Simulation summary

When Mn₂Y₅Te₂ [Cmcm] is calculated with r2SCAN+rVV10, the energy above the convex hull is 15 meV/atom, the cohesive energy is 4.47 eV per atom, the D(EF) is 0.51 per eV per atom, the bare linear specific-heat coefficient γb is 10.89 mJ/(mol K²), the ρ is 5.67 g/cm³ and the formation energy with SOC is -0.726 eV per atom.